Computed values

Crystal & Symmetry & Theory & Bulk modulus B0 [GPa] \\
\hline
TiPdPb & F-43m, no. 216 & PBEsol & 121 \\
Ti2Pt2InSb & I-42d & PET-MAD-S 1.6+D3(BJ) (machine-learned potential) & 136 \\
KBC & P-6m2, no. 187 & r2SCAN & 128 \\
Hf5TaSi4 & P4/m & r2SCAN & 162 \\
α-Mn-type Sc5Re24 & - & r2SCAN & 301 \\
Mn3FeB4 & Pm, no. 6 & PBEsol & 291 \\
Cu7Al & Fm-3m, no. 225 & r2SCAN & 156 \\
MgV4O10 & Amm2, no. 38 & r2SCAN+U & 80 \\
BaZrN2 & R-3m, no. 166 & SevenNet-0 (machine-learned potential) & 134 \\
FeMnCo2Ni8 & P-31m & MACE-MPA-0 (machine-learned potential) & 181 \\
Ni4Cu & I4/m & r2SCAN & 207 \\
Cs3Hg2MnCl9 & P-3m1, no. 164 & r2SCAN+rVV10 & 38 \\
CsMn2P2 & I4/mmm, no. 139 & r2SCAN & 31 \\
MgMnCrS4 & C2/c, no. 15 & r2SCAN & 80 \\
SrPt3Ge & P4/nmm, no. 129 & r2SCAN & 133 \\
Nb6IrGa & Pm-3 & r2SCAN & 203 \\